compound & symmetry & functional & Hill-averaged shear modulus G$_H$ [GPa] & aggregate Young's modulus Y (VRH) [GPa] & isotropic Poisson ratio (VRH) & longitudinal acoustic velocity (polycrystalline average) [km s⁻¹] & polycrystalline transverse sound velocity [km s⁻¹] & Debye temperature derived from elastic moduli [K] \\
\hline
NiSn$_2$ & Pnma & PET-OMat-S (machine-learned potential) & 17.46 & 48.03 & 0.376 & 3.321 & 1.482 & 181.5 \\
Au$_{10}$InSn & C2/m & PET-OMat-S (machine-learned potential) & 7.08 & 20.79 & 0.469 & 2.718 & 0.660 & 84.47 \\